First-principles data

Compound & Symmetry & Theory & Remark & Result \\
\hline
tetragonal Ti$_{3}$Pd$_{4}$ & No. 139 & r²SCAN & - & volume of the unit cell (14 atoms) 217.2 Å³ \\
rock-salt TiN & - & RPBE & - & unit-cell volume (8 atoms) 78.21 Å³; volume per atom 9.776 Å³ \\
Y2Se2HI & Pmm2 & MACE-MPA-0+D3(BJ) (machine-learned potential) & - & unit cell volume 149.6 Å³; number of atoms in the cell 6; volume per atom 24.94 Å³ \\
orthorhombic GaB$_{3}$N$_{3}$P & No. 25 & PET-OMat-S+D3(BJ) (machine-learned potential) & - & unit cell volume 90.50 Å³; number of formula units Z 1 \\
ZrRhCo4 & F-43m & MACE-MPA-0 (machine-learned potential) & - & cell volume (Z = 4) 315.0 Å³ \\
tetragonal Ti$_{4}$VC$_{4}$ & No. 87 & HSE & - & conventional cell volume (18 atoms) 194.6 Å³ \\
Heusler Rh$_{2}$MnSn & No. 225 & OFR2 & - & cell volume V 239.2 Å³; number of atoms in the cell 16 \\
monoclinic Mn$_{5}$C$_{2}$ & No. 15 & r²SCAN & - & unit cell volume (Z = 4) 289.5 Å³ \\
Hg9O & R-3m & r2SCAN+rVV10 & - & cell volume V (hexagonal axes) 1423 Å³; number of atoms in the cell 60; volume per atom 23.71 Å³ \\
chalcopyrite AgInS$_{2}$ & No. 122 & r2SCAN+rVV10 & - & volume of the conventional unit cell 388.0 Å³; number of atoms in the cell 16 \\
hexagonal FeWP$_{2}$ & No. 194 & MACE-MPA-0 (machine-learned potential) & - & cell volume (8 atoms) 103.9 Å³ \\
tetragonal YZn$_{2}$Al$_{2}$ & No. 139 & LDA & - & unit cell volume 172.2 Å³; number of atoms in the cell 10 \\
orthorhombic Zn$_{2}$CdS$_{3}$ & No. 36 & GGA-PBEsol & - & volume of the conventional unit cell (Z = 4) 500.9 Å³ \\
fcc Ti & - & LDA & - & unit cell volume (4 atoms) 64.03 Å³ \\
orthorhombic CdZn$_{3}$S$_{2}$Se$_{2}$ & No. 38 & LDA & - & unit-cell volume 343.2 Å³; number of formula units Z 2 \\
cubic Ta$_{3}$Ru & No. 223 & vdW-DF-cx & - & unit cell volume (Z = 2) 133.8 Å³ \\
hexagonal CrS & No. 194 & MS-PBEl & not the ground state & unit cell volume 67.04 Å³; number of formula units Z 2 \\
orthorhombic TaMo$_{3}$ & No. 71 & EAM (force field) & - & cell volume 128.9 Å³; number of atoms in the cell 8 \\
tetragonal HfTi$_{3}$H$_{8}$ & No. 139 & GGA-PBEsol & - & volume of the conventional unit cell 176.7 Å³; number of formula units Z 2 \\
tetragonal SiS2 & I-42d & SG4 & - & conventional cell volume 259.2 Å³; number of formula units Z 4 \\
orthorhombic Mg$_{2}$HgZn$_{2}$Te$_{5}$ & No. 44 & HSE & - & unit-cell volume 641.7 Å³; number of formula units Z 2 \\
monoclinic RbBa$_{2}$P$_{5}$O$_{15}$ & No. 7 & PBE+D3 & - & unit cell volume (Z = 2) 699.7 Å³ \\
AgRuF7 & P21/c & r2SCAN+rVV10 & - & cell volume V 488.5 Å³; number of formula units Z 4 \\
orthorhombic Sc$_{2}$HfS$_{4}$ & No. 65 & SG4 & - & cell volume V 263.7 Å³; number of atoms in the cell 14; volume per atom 18.83 Å³ \\